At the r²SCAN level, KFeS2 (potassium dithioferrate) (space group C2/c) shows an isochoric specific heat at 298 K of 0.574 J/(g K).

According to r2SCAN+rVV10, AuInSe2 (space group I-42m) has an isochoric specific heat at 298 K of 0.204 J/(g K).

According to r2SCAN+rVV10, KYGeS4 (space group P21) has an isochoric specific heat at 298 K of 0.482 J/(g K).

At the r2SCAN+rVV10 level, CsTlY2S4 (space group P-6m2) shows an isochoric specific heat at 298 K of 0.292 J/(g K).